* rhombohedral LiGa<sub>2</sub>SbO<sub>6</sub> (space group R3, no. 146): r2SCAN electron effective mass 0.33 m_0